With DFT (r2SCAN), we obtain for KCd2MnO4(OH)4 (space group P-1) a unit cell volume of 412.8 Å³, a number of atoms in the cell of 32 and a volume per atom of 12.90 Å³.

With r²SCAN0, we obtain for chiral clathrate Ba6Ge25 a unit cell volume of 3089 Å³ and a number of formula units Z of 4.

With DFT (r2SCAN), we obtain for Cd7Se5Te2 (space group R-3m) a unit cell volume (hexagonal axes) of 1025 Å³, a number of formula units Z of 3 and a volume per atom of 24.39 Å³.

With PET-OMat-S (machine-learned potential), we obtain for Ga4P3As (space group Amm2) a unit cell volume of 345.0 Å³ and a number of formula units Z of 2.

With DFT-PBEsol, we obtain for PbGa2H2 (space group P-3m1) a unit cell volume (Z = 1) of 75.07 Å³.

Calculations on Co2Li11N7 (space group P1) with DFT (r2SCAN) yield a unit cell volume (Z = 1) of 185.4 Å³.

Calculations on Cs2B6H6 (space group Fm-3m) with DFT (r2SCAN) yield a unit cell volume (56 atoms) of 878.1 Å³.

Calculations on scheelite-type RbIO4 with rev-vdW-DF2 yield a unit cell volume (Z = 4) of 456.0 Å³ and a volume per atom of 19.00 Å³.

Calculations on ZrO2 (space group Pca21) with SevenNet-l3i5 (machine-learned potential) yield a unit cell volume (Z = 4) of 141.7 Å³.

Calculations on Li2SnO3 (space group C2/m) with DFT (r2SCAN) yield a unit cell volume (Z = 4) of 238.3 Å³.

Calculations on NiAs-type TiSe (space group P63/mmc) with DFT (r2SCAN) yield a unit cell volume (Z = 2) of 68.62 Å³.

With DFT (r2SCAN), we obtain for Al2AsP (space group P-4m2) a unit cell volume (4 atoms) of 86.72 Å³ and a volume per atom of 21.68 Å³.

Calculations on Ti4Bi2NaKO12 (space group R3) with DFT (r2SCAN) yield a unit cell volume (hexagonal axes) of 722.4 Å³ and a number of formula units Z of 3.

Calculations on GeSi5 (space group Imm2) with DFT (r2SCAN) yield a unit cell volume (Z = 2) of 246.0 Å³ and a volume per atom of 20.50 Å³.

Calculations on Sn2ZrHf2S10 (space group Cm) with r²SCAN+D3(BJ) yield a unit cell volume (Z = 2) of 687.2 Å³.

Calculations on Zn2SeTe (space group P3m1) with Stillinger-Weber (force field) yield a unit cell volume of 102.6 Å³ and a number of formula units Z of 1.

Calculations on ZnMgGe2O6 (space group R3) with DFT-PBEsol yield a unit cell volume (hexagonal axes) of 295.7 Å³ and a number of formula units Z of 3.

Calculations on Co4ScLuB4 (space group P4/mmm) with DFT (r2SCAN) yield a unit cell volume of 105.8 Å³ and a number of formula units Z of 1.

With DFT-PBEsol, we obtain for Fe2P-type BaCl2 a unit cell volume (9 atoms) of 253.7 Å³.

With MACE-MPA-0 (machine-learned potential), we obtain for SnMn3C (space group R-3m) (remark: doubtful) a unit cell volume (hexagonal axes, Z = 3) of 186.2 Å³.

With MACE-MPA-0 (machine-learned potential), we obtain for Ti2PbBaO6 (space group P4/mmm) a unit cell volume of 128.5 Å³ and a number of formula units Z of 1.

Calculations on SnGe (space group P63/mmc) with GFN1-xTB (tight binding) (remark: doubtful: it relaxed to a cell whose proportions differ from the given one's by over 8%) yield a unit cell volume (4 atoms) of 85.35 Å³.

With DFT-PBEsol, we obtain for ZnSrOTe (space group Cmcm) a unit cell volume of 381.9 Å³ and a number of formula units Z of 4.

With PBE0, we obtain for K2B4O7 (space group P-1) a unit cell volume of 630.8 Å³ and a number of formula units Z of 4.

Calculations on CsCl-type AuMg with DFT (LDA) yield a unit cell volume of 33.78 Å³ and a number of atoms in the cell of 2.

With DFT-PBEsol, we obtain for La2NiO4 (space group I4/mmm) (remark: not the ground state; doubtful) a unit cell volume of 180.5 Å³ and a number of atoms in the cell of 14.

Calculations on CO2 (space group Fm-3m) with vdW-DF-cx yield a unit cell volume (Z = 4) of 88.96 Å³.

Calculations on Fe6CoCr (space group I4/mmm) with DFT (r2SCAN) (remark: doubtful) yield a unit cell volume of 188.8 Å³ and a number of formula units Z of 2.

Calculations on PdTlTe (space group Pnma) with DFT (r2SCAN) yield a unit cell volume of 344.5 Å³ and a number of atoms in the cell of 12.

With DFT (r2SCAN), we obtain for Fe5CuO8 (space group R-3m) a unit cell volume (hexagonal axes, 42 atoms) of 436.8 Å³.

Calculations on ZnHgCd2STe3 (space group Amm2) with hybrid DFT (HSE06) yield a unit cell volume of 498.4 Å³ and a number of formula units Z of 2.

With DFT-PBEsol, we obtain for BiY2O2 (space group I4/mmm) a unit cell volume of 196.4 Å³ and a number of atoms in the cell of 10.